Calculated properties

## tetragonal CdAs₂ (space group No. 98), bands: hse06, direction: fastest, kelvin: 300, field: 100, length: 50, mass: 0.24
ensemble Monte Carlo (on r2SCAN's valleys corrected by HSE06, with an input set by hand) results
remark: with an input chosen by hand
maximum of the electron velocity–field curve: 0.44 10⁷ cm/s
field E at which electron v_d reaches 90% of v_max: 32 kV/cm
field strength at which the electron drift velocity v_d peaks: 47 kV/cm
drop in electron drift velocity from its peak to its value at twice the peak field: 27 %
electron drift velocity v_d at E = 100 kV/cm: 0.31 10⁷ cm/s
mean electron energy ⟨E⟩ (F = 100 kV/cm): 0.443 eV

## cristobalite-like GeSe₂ (space group No. 122), bands: hse06, direction: fastest, kelvin: 300, field: 20, length: 50, deformation: 0.5
ensemble Monte Carlo (on r2SCAN's valleys corrected by HSE06, with an input set by hand) results
remark: with an input chosen by hand
maximum of the electron velocity–field curve: 0.62 10⁷ cm/s
field E at which electron v_d reaches 90% of v_max: 85 kV/cm
field strength at which the electron drift velocity v_d peaks: 120 kV/cm
drop in electron drift velocity from its peak to its value at twice the peak field: 23 %
electron drift velocity v_d at E = 20 kV/cm: 0.162 10⁷ cm/s
mean electron energy ⟨E⟩ (F = 20 kV/cm): 0.043 eV

## Ag3In4AsS6 (space group R3), bands: hse06, direction: fastest, kelvin: 300, field: 100, length: 50
ensemble Monte Carlo (on r2SCAN's valleys corrected by HSE06) results
maximum of the electron velocity–field curve: 2.05 10⁷ cm/s
field E at which electron v_d reaches 90% of v_max: 23 kV/cm
electron ⟨v⟩ over the first 50 nm travelled at F = 100 kV/cm: 3.40 10⁷ cm/s
μ_e along the field (Monte Carlo): 1100 cm² V⁻¹ s⁻¹

## BeSiSe3 (space group Cc), bands: hse06, direction: fastest, kelvin: 300, field: 100, length: 50
ensemble Monte Carlo (on r2SCAN's valleys corrected by HSE06) results
remark: with couplings borrowed from higher states, still rising where the simulation ends
maximum of the electron velocity–field curve: 1.98 10⁷ cm/s

## tetragonal ZnCuAgSiTe₄ (space group No. 82), bands: hse06, direction: fastest, kelvin: 300, field: 20, length: 50
ensemble Monte Carlo (on r2SCAN's valleys corrected by HSE06) results
maximum of the electron velocity–field curve: 0.55 10⁷ cm/s
field E at which electron v_d reaches 90% of v_max: 19 kV/cm
drop in electron drift velocity from its peak to its value at twice the peak field: 19 %